Simulation summary

1. Sr<sub>3</sub>CaCu<sub>4</sub>O<sub>8</sub> (Pmmm): r²SCAN (remark: has imaginary modes; may be too low, without LO-TO splitting) maximum phonon frequency 612 cm-1